Simulation summary

Compound & Space group & System & Functional & Remark & Result \\
\hline
Na$_{10}$SrSn$_{12}$ & I$\bar{4}$3m & - & r²SCAN & - & energy above the ground-state hull 0.0 meV atom⁻¹; cohesion energy 2.58 eV/atom; density 4.05 g cm⁻³; energy of formation including the spin-orbit interaction -0.329 eV/atom \\
Ba$_{4}$Hf$_{3}$O$_{10}$ & I4/mmm & La-for-Ba substitution, crystallographic site 4e, x/a = 0, y/b = 0, z/c = 0.3 & r2SCAN with HSE06 band edges & further charges may be stable & number of unpaired electrons in the +1 charge state 0.00; number of unpaired electrons in the 0 charge state 1 \\